Calculated properties

DFT (LDA) gives CaCrO6SrZr (space group No. 47) (remark: another spin order may be lower) a magnetic moment of 2.0 μB per formula unit.
r2SCAN+rVV10 predicts that Sr5Sn3 (space group I4/mcm) has a magnetic moment of 0.00 μB per formula unit.
DFT (r2SCAN) predicts that BaF11Pa2 (space group No. 72) has a magnetic moment of 1.00 μB per formula unit.
DFT (r2SCAN) predicts that FeCo3Rh4Si4 (space group Pm) has a magnetic moment of 6.63 μB per formula unit.
DFT (r2SCAN) predicts that B6Co20Pa3 (space group No. 225) has a magnetic moment of 17.52 μB per formula unit.
DFT (r2SCAN) gives B2O4Pb (space group No. 56) a magnetic moment of 0.00 μB per formula unit.
DFT (r2SCAN) predicts that HgNb6S8 (space group No. 147) has a magnetic moment of 0.00 μB per formula unit.
r2SCAN+U predicts that NaBiCo2F8 (space group Cmmm) has a magnetic moment of 0.00 μB per formula unit.
DFT (r2SCAN) predicts that As4CuGeInSn (space group No. 82) has a magnetic moment of 0.00 μB per formula unit.
DFT (r2SCAN) predicts that Zn3O2 (space group Pmc21) has a magnetic moment of 0.00 μB per formula unit.
DFT (r2SCAN) gives Ge3MgO6 (space group No. 149) a magnetic moment of 0.00 μB per formula unit.
HSE06+D3 gives Bi3AsS6 (space group P21/m) a magnetic moment of 0.00 μB per formula unit.
r2SCAN+U gives CrF6KNb (space group No. 119) (remark: the magnetic order is undecided) a magnetic moment of 2.00 μB per formula unit.
r2SCAN+U predicts that NaLiFe2O4 (space group Cm) has a magnetic moment of 0.00 μB per formula unit.
LDA (VWN) predicts that Co5Ru (space group No. 12) (remark: another spin order may be lower) has a magnetic moment of 6.63 μB per formula unit.
DFT (r2SCAN) gives Co15Ge2Si3 (space group No. 139) a magnetic moment of 21.45 μB per formula unit.